DFT results

Task: estimate the r²SCAN+rVV10 result for Ca₃PCl₃ perovskite.
Answer: E(VB) − E(VB−1) 0.00 eV